ordered Cs0.625K0.375Cl [R-3m]
functional: r2SCAN+rVV10
hole mass (in the ab plane): 2.2 m_e
hole mass (along c): 2.1 m_e

LiAgOsBr6 [P-31c]
functional: r2SCAN+rVV10
hole mass (in the ab plane): 2.9 m_e
hole mass (along c): 6.0 m_e

CsCdHSe2 [Cmme]
functional: r2SCAN+rVV10
hole mass (along b): 0.71 m_e
hole mass (along c): 1.1 m_e
hole mass (along a): 2.2 m_e

C8H12Cl6N6O2Sn [P-1]
functional: r2SCAN+rVV10
hole mass (along [110]): 2.9 m_e
hole mass (at 15° from [1−11]): 11 m_e

CsZn5Cl11 [C2/m]
functional: r2SCAN+rVV10
hole mass (along b): 1.1 m_e
hole mass (at 3° from the normal to the bc plane): 2.2 m_e
hole mass (at 3° from c): 11 m_e

SrPb3Br8 [R-3m]
functional: r2SCAN+rVV10
hole mass (in the ab plane): 1.2 m_e
hole mass (along c): 1.8 m_e

K2Zr6O13 [C2/m]
functional: r²SCAN
hole mass (at 16° from c): 6.2 m_e
hole mass (along b): 10 m_e
hole mass (at 16° from the normal to the bc plane): 14 m_e

ZnCo4O8 [C2/m]
functional: r2SCAN+U
hole mass (at 16° from the normal to the bc plane): 1.5 m_e
hole mass (at 16° from c): 3.1 m_e
hole mass (along b): 4.5 m_e

Sr3LuIrO6 [R-3c]
functional: r²SCAN
hole mass (in the ab plane): 4.4 m_e
hole mass (along c): 1.0 m_e

Ca2GeS4 [P21]
functional: r²SCAN
hole mass (along b): 0.61 m_e
hole mass (at 18° from the normal to the bc plane): 4.4 m_e
hole mass (at 18° from c): 6.4 m_e

Fr3PaSe4 [Cmmm]
functional: r2SCAN+rVV10
hole mass (along b): 0.75 m_e
hole mass (along a): 1.2 m_e
hole mass (along c): 1.3 m_e

Ni3Pa2O8 [C2/m]
functional: r2SCAN+U
hole mass (at 7° from the normal to the ab plane): 6.1 m_e
hole mass (at 7° from a): 34 m_e

Na3MnV3S8 [R-3m]
functional: r²SCAN
hole mass (in the ab plane): 3.0 m_e
hole mass (along c): 2.3 m_e

C12H21CuN2Si [P-1]
functional: r2SCAN+rVV10
hole mass (at 20° from a): 18 m_e
hole mass (at 12° from [101]): 34 m_e

AgP3O8 [C2/m]
functional: r²SCAN
hole mass (along [10−1]): 7.6 m_e
hole mass (along b): 14 m_e
hole mass (along [101]): 17 m_e

YAl3C3 [P63/mmc]
functional: r²SCAN
hole mass (in the ab plane): 1.0 m_e
hole mass (along c): 0.16 m_e